First-principles data

DFT (r2SCAN) predicts that NbRh7 [Fm-3m] has a volume per atom of 14 Å^3/atom. HISS predicts that LuRb₃Br₆ [No. 148] has an effective mass of electrons of 0.39 mₑ.